Computed values

r²SCAN run on AcCuPb [P63/mmc] finished: total spin moment per formula unit = 0.00 μB
PBE run on lanthanum vanadate (LaVO4) [I41/a] finished: magnetic moment per formula unit = 0.00 μB
r²SCAN run on RbBiO3 [R-3] finished: net magnetic moment = 0.00 μB per formula unit
r2SCAN+rVV10 run on CaLa2O2 [I4/mmm] finished: net magnetic moment per formula unit = 1.15 μB
PBE+U run on sodium chromium pyrophosphate (NaCrP2O7) [P21] (remark: another spin order may be lower) finished: net moment = 3.00 μB per formula unit
r2SCAN+rVV10 run on BaSe3 [P-421m] finished: total spin moment per formula unit = 0.00 μB
HSEsol run on indium germanate (In2Ge2O7) [Fd-3m] finished: net magnetic moment = 0.00 μB/formula unit
r²SCAN run on Rb3GdSc2O6 [P6322] (remark: the magnetic order is undecided) finished: total magnetic moment = 7.00 μB per formula unit
HSE06 run on AlGePo [R-3m] finished: net magnetic moment = 0.00 μB per formula unit
r²SCAN run on Sc6MgSb2 [P-62m] finished: net moment = 0.00 μB per formula unit
r2SCAN+rVV10 run on KPd2O3 [R-3m] finished: magnetic moment = 0.00 μB/formula unit
r2SCAN+rVV10 run on KGdZnTe3 [Cmcm] finished: total spin moment per formula unit = 0.00 μB
r2SCAN+U run on Cu2Be3O4 [R-3m] finished: total magnetic moment = 0.00 μB/formula unit
r²SCAN run on ThOsSe [F-43m] finished: total spin moment = 0.00 μB/formula unit
PBE+U run on CaMn4BiO7 [C2] finished: magnetic moment = 0.01 μB per formula unit
r2SCAN+rVV10 run on palladium(II) oxychloride (Pd2OCl2) [I41/amd] finished: net magnetic moment per formula unit = 0.00 μB
r²SCAN run on La2PdGe [P21/m] finished: magnetic moment = 0.00 μB/formula unit
r²SCAN run on KCrSe2 [R3m] (remark: the magnetic order is undecided) finished: net moment = 3.0 μB/formula unit
r²SCAN run on CuGa3As2Te2 [P-4m2] finished: magnetic moment = 0.00 μB/formula unit
r²SCAN run on FeRhPdSn [I-4m2] finished: net magnetic moment = 3.49 μB per formula unit
PBE+U run on Eu5Ge2Bi2 [Cmce] (remark: another spin order may be lower) finished: net moment per formula unit = 36.16 μB
PBEsol run on corundum-type V2O3 [R-3c] (remark: other calculations of this phase find no net moment) finished: total spin moment = 2.17 μB/formula unit
rev-vdW-DF2 run on Pd2AlI2 [R-3m] finished: net magnetic moment per formula unit = 0.00 μB
PBE run on CaCu5-type YCu5 [P6/mmm] finished: net moment = 0.00 μB/formula unit
HSE06+D3 run on AuAlGeTe4 [I-4] finished: net moment = 0.00 μB per formula unit
r²SCAN run on BaBe2Si2O7 [Pmn21] finished: total magnetic moment = 0.00 μB per formula unit
r²SCAN run on LiSrPtSb [F-43m] finished: magnetic moment per formula unit = 0.00 μB
r2SCAN+U run on Ba2CeFe2O6 [R-3m] finished: total spin moment per formula unit = 0.00 μB
r²SCAN run on VMnB3 [Cmcm] finished: total spin moment per formula unit = 0.00 μB
PBE run on MnNiAgGa [P4mm] (remark: another spin order may be lower) finished: magnetic moment = 3.29 μB per formula unit
r²SCAN run on LiSc2VB4N2 [R-3m] finished: net magnetic moment = 0.00 μB/formula unit
r2SCAN+U run on Cs3Mo2F9 [P63/mmc] finished: total spin moment = 0.00 μB per formula unit